{"compound": "melt-quenched amorphous Ge18S82 (at.%)", "method": "r2SCAN with HSE06's shift", "remark": "a learned potential made the glass; this method failed a lab check: Tauc gap, between like materials", "calculated Tauc optical gap [eV]": 2.395}
{"compound": "ThGdKTe6", "space_group": "No. 38", "method": "r2SCAN+rVV10", "spin splitting between the valence band edges [eV]": 0.02, "absolute difference between majority- and minority-spin CBM energies [eV]": 0.03}